First-principles data

ZrCuIn (Cmcm, No. 63)
functional: r²SCAN
energy above the convex hull: 29 meV per atom
cohesive energy (E_coh): 4.30 eV/atom
electronic density of states at the Fermi level N(E_F): 0.46 per eV per atom
γ_bare: 3.24 mJ/(mol K²)
ρ_calc: 8.18 g/cm³

Tl3CeRh2S6 (C2/m)
functional: r²SCAN
energy above the convex hull: 70 meV per atom
cohesive energy (E_coh): 4.11 eV/atom
electronic density of states at the Fermi level N(E_F): 0.26 per eV per atom
γ_bare: 7.3 mJ/(mol K²)
ρ_calc: 7.13 g/cm³
heat of formation with spin-orbit effects included: -0.849 eV/atom

(1 0 0) Ir3Co surface (I4/mmm, No. 139), 5.6 Å slab
functional: PBEsol+DMFT
γ: 29.012 mJ/(mol K²)

IrPd2Al8 (C2/m, No. 12)
functional: r²SCAN
energy above the convex hull: 69 meV per atom
cohesive energy (E_coh): 4.58 eV/atom
electronic density of states at the Fermi level N(E_F): 0.23 per eV per atom
γ_bare: 5.9 mJ/(mol K²)
ρ_calc: 5.93 g/cm³
heat of formation with spin-orbit effects included: -0.567 eV/atom

melt-quenched amorphous C38H24B20N18 (3.118 g/cc)
functional: r2SCAN+rVV10
remark: a learned potential made the glass; the glass is under strong stress
lattice vibrational entropy at 300 K: 0.419 k_B per atom
zero-point energy: 211 meV per atom

Zr5Sb3As (P6_3/mcm, No. 193), element: Sb
functional: PBEsol, harmonic
top-to-bottom frequency ratio of the lowest-lying gap in the PBEsol phonon spectrum (1 when there is no gap): 1
PBEsol zero-point energy: 28.5 meV per atom
S_vib (298 K, PBEsol): 313.2 J/(mol K)
average Sb vibrational frequency (PBEsol): 137 cm^-1
PBEsol ⟨F⟩ of Sb: 149 N/m
single-axis r.m.s. vibration amplitude of antimony at 0 K calculated with the PBEsol functional: 0.0339 Å

ordered PtPdNiAl0.5Ga0.5 (Pmmm, No. 47), (2+2) SL
functional: PBEsol+DMFT
γ: 21.032 mJ/(mol K²)

BaMgPdZn2 (Imm2, No. 44)
functional: r²SCAN
energy above the convex hull: 73 meV per atom
cohesive energy (E_coh): 2.51 eV/atom
electronic density of states at the Fermi level N(E_F): 0.47 per eV per atom
γ_bare: 5.50 mJ/(mol K²)
ρ_calc: 5.82 g/cm³

Co3SnN (Fd-3m, No. 227)
functional: r²SCAN
energy above the convex hull: 42 meV per atom
cohesive energy (E_coh): 4.41 eV/atom
electronic density of states at the Fermi level N(E_F): 0.38 per eV per atom
γ_bare: 4.45 mJ/(mol K²)
ρ_calc: 8.31 g/cm³
heat of formation with spin-orbit effects included: 0.039 eV/atom

Ba4Sc3UO12 (Im-3m, No. 229)
functional: r²SCAN
energy above the convex hull: 50 meV per atom
cohesive energy (E_coh): 6.38 eV/atom
electronic density of states at the Fermi level N(E_F): 0.67 per eV per atom
γ_bare: 31.8 mJ/(mol K²)
ρ_calc: 6.22 g/cm³
heat of formation with spin-orbit effects included: -3.403 eV/atom

Fe2Al3 (P-3m1, No. 164)
functional: PBEsol+DMFT
γ: 46.135 mJ/(mol K²)

Fe2WAl (P4/mmm, No. 123)
functional: r²SCAN
energy above the convex hull: 134 meV per atom
cohesive energy (E_coh): 5.26 eV/atom
electronic density of states at the Fermi level N(E_F): 0.45 per eV per atom
γ_bare: 4.20 mJ/(mol K²)
ρ_calc: 10.28 g/cm³
heat of formation with spin-orbit effects included: -0.030 eV/atom

Mg3Pd12Bi (P4/mmm, No. 123)
functional: r²SCAN
energy above the convex hull: 9 meV per atom
cohesive energy (E_coh): 3.95 eV/atom
electronic density of states at the Fermi level N(E_F): 0.72 per eV per atom
γ_bare: 27.2 mJ/(mol K²)
ρ_calc: 10.31 g/cm³
heat of formation with spin-orbit effects included: -0.397 eV/atom

CaAgGe2 (Pnma, No. 62)
functional: r²SCAN
energy above the convex hull: 34 meV per atom
cohesive energy (E_coh): 3.56 eV/atom
electronic density of states at the Fermi level N(E_F): 0.25 per eV per atom
γ_bare: 2.36 mJ/(mol K²)
ρ_calc: 5.70 g/cm³

YAu3 (Pmmn, No. 59)
functional: r²SCAN
energy above the convex hull: 0.0 meV per atom
cohesive energy (E_coh): 4.36 eV/atom
electronic density of states at the Fermi level N(E_F): 0.32 per eV per atom
γ_bare: 3.00 mJ/(mol K²)
ρ_calc: 14.24 g/cm³
heat of formation with spin-orbit effects included: -0.760 eV/atom

BiSbS3 (Pnma, No. 62)
functional: r2SCAN+rVV10
vibrational entropy at 50 K: 30.5 J/(mol K)
vibrational entropy at 100 K: 72.5 J/(mol K)
vibrational entropy at 200 K: 139.0 J/(mol K)
vibrational entropy at 298 K: 184.5 J/(mol K)
vibrational entropy at 600 K: 268.5 J/(mol K)
vibrational entropy at 1000 K: 332.0 J/(mol K)